Computed values

Compound & Symmetry & Theory & Result \\
\hline
AuAlS2 & P3m1 & r2SCAN & unit-cell volume (4 atoms) 72.73 Å³; volume per atom 18.18 Å³ \\
trigonal MgCu2O3 & P3m1 & PBEsol & unit cell volume (Z = 2) 136.6 Å³ \\
triclinic Cs2PbO2 & P-1 & r2SCAN & unit cell volume (20 atoms) 579.0 Å³ \\
rhombohedral InGa4N3As2 & R3m & PBEsol & volume of the unit cell (hexagonal axes) 490.7 Å³; number of formula units Z 3 \\
Li4RhCuSn2 & P-4m2 & r2SCAN & cell volume 122.6 Å³; number of atoms in the cell 8; volume per atom 15.32 Å³ \\
Cu6ZnGe & P-6m2 & PBEsol & unit cell volume 95.60 Å³; number of atoms in the cell 8 \\
hexagonal ordered In0.5Ga0.5S & P6_3mc & vdW-DF-cx & cell volume 191.2 Å³; number of atoms in the cell 8; volume per atom 23.90 Å³ \\
orthorhombic Al2Te3 (aluminum telluride) & Imm2 & HSE06 & volume of the conventional unit cell (Z = 2) 325.5 Å³ \\